DFT results

## ScVO4 (space group Cmcm), self-localized electron
r2SCAN results
self-trapping energy E_ST: 0.39 eV
level depth from the CBM (E_CBM − E): 1.34 eV
energy cost of the lattice distortion: 0.95 eV
hopping activation energy E_a: 0.29 eV